First-principles data

Ca2ZnO3 (Cmc21); r2SCAN meta-GGA; highest mode slope: 5.3 cm-1/GPa; highest mode Gruneisen parameter: 0.98; least Gruneisen parameter of modes from 50 cm-1: -1.4; bulk modulus: 100 GPa
hexagonal NiRhTa (P63/mmc); DFT (PBEsol); volume: 14 Å³/atom
Rb5CoO2Se (P4/mmm); HSE06 hybrid DFT; calculated least direct gap: 2.17 eV
monoclinic NaHSO4·H2O (Cc); r2SCAN meta-GGA (remark: signs depend on the cell's orientation); second-harmonic coefficient (d33): -0.37 pm/V; second-harmonic coefficient (d12): 0.36 pm/V; second-harmonic coefficient (d11): -0.34 pm/V; second-harmonic coefficient (d32): -0.15 pm/V; second-harmonic coefficient (d31): -0.06 pm/V; second-harmonic coefficient (d13): 0.00 pm/V